Computed values

- ScMgCuAsP [P3m1]: r2SCAN meta-GGA magnetic moment 0.00 μB/formula unit
- Cu4Cd4MnFe3Sn4O20 [Pmm2]: r2SCAN+U magnetic moment 0.00 μB/formula unit
- PtFe3 [No. 123]: DFT-LDA magnetic moment 8.52 μB/formula unit
- isoferroplatinum (Pt3Fe): rSCAN (remark: not the ground state) magnetic moment 5.01 μB/formula unit
- Cs3BiF6 [P42/m]: r2SCAN meta-GGA magnetic moment 0.00 μB/formula unit
- lithium dititanate [No. 12]: r2SCAN meta-GGA magnetic moment 0.00 μB/formula unit
- NiCoFe2 [No. 123]: DFT-LDA magnetic moment 6.44 μB/formula unit
- CrYBaO4 [No. 62]: r2SCAN+U magnetic moment 0.00 μB/formula unit
- UCe3O8 [No. 166]: r2SCAN+U magnetic moment 2.00 μB/formula unit
- Cd4SeS3 [No. 31]: HSEsol magnetic moment 0.00 μB/formula unit
- CrWTiC3 [No. 156]: r2SCAN meta-GGA (remark: another spin order may be lower) magnetic moment 2.21 μB/formula unit
- AgBrF5 [No. 2]: r2SCAN+rVV10 magnetic moment 0.00 μB/formula unit
- Fe3CoAs2 [P-4m2]: r2SCAN meta-GGA magnetic moment 0.00 μB/formula unit
- Zn4MnSc [No. 216]: r2SCAN meta-GGA magnetic moment 0.00 μB/formula unit
- ZrVSe2Te2 [Pm]: r2SCAN meta-GGA (remark: another spin order may be lower) magnetic moment 1.44 μB/formula unit
- Sc2ZrRu2CuAg [I4mm]: r2SCAN meta-GGA magnetic moment 0.00 μB/formula unit